Calculated properties

r²SCAN+D3(BJ) gives Zr4SnSe10 (zirconium tin selenide) (C2/m) a volume of the conventional unit cell (Z = 2) of 774.9 Å³.
DFT-PBEsol gives Cs2Cd2PSb (P4mm) a volume of the unit cell of 191.1 Å³, a number of atoms in the cell of 6 and a volume per atom of 31.86 Å³.
AM05 gives RuPt (P-6m2) a unit-cell volume (2 atoms) of 28.20 Å³ and a volume per atom of 14.10 Å³.
DFT (r2SCAN) gives BaZrO3 (barium zirconium oxide) (R-3c) a unit cell volume (hexagonal axes, 30 atoms) of 446.3 Å³.
PET-MAD-S 1.6 (machine-learned potential) predicts that PtZnSn2 (P-3m1) has a volume of the unit cell of 84.64 Å³, a number of formula units Z of 1 and a volume per atom of 21.16 Å³.
r²SCAN+rVV10 predicts that Sr3CaHf4O12 (strontium calcium hafnium oxide) (Pm) has a conventional cell volume of 266.2 Å³ and a number of formula units Z of 1.
MACE-MPA-0 (machine-learned potential) gives Mg6ZnO7 (magnesium zinc oxide) (R-3m) a unit cell volume (hexagonal axes, 42 atoms) of 408.2 Å³.
DFT (r2SCAN) gives SrHfSnS5 (P21/m) a cell volume V (Z = 4) of 763.5 Å³ and a volume per atom of 23.86 Å³.